Computed values

Compound & Symmetry & System & Theory & Site-averaged isomer shift δ_IS (rel. to InSb) [mm/s] \\
\hline
rhombohedral Ca1 Rh1 Sb2 & R3m, no. 160 & 121Sb Mössbauer parameters & r2SCAN+rVV10 & 0.54 \\
triclinic Mg4 O9 Sb2 & P-1, no. 2 & 121Sb Mössbauer parameters & DFT (r2SCAN) & 7.79 \\
monoclinic Ba3 Mg2 Sb4 & C2/m, no. 12 & 121Sb Mössbauer parameters & r2SCAN+rVV10 & 0.88 \\
tetragonal Cu2 Sb2 Sr1 & P4/nmm, no. 129 & 121Sb Mössbauer parameters & DFT (r2SCAN) & 0.29 \\
tetragonal Pd4 Sb3 Sr2 Ti1 & P-4m2, no. 115 & 121Sb Mössbauer parameters & DFT (r2SCAN) & 1.70 \\
monoclinic La6 Sb3 Se1 Te2 & C2/m, no. 12 & 121Sb Mössbauer parameters & r2SCAN+rVV10 & 1.19 \\
monoclinic Co7 O12 Sb2 & C2, no. 5 & 121Sb Mössbauer parameters & DFT (r2SCAN) & 6.61 \\
YVCo2Sb2 & Pmn21 & 121Sb Mössbauer spectrum & DFT (r2SCAN) & 2.53 \\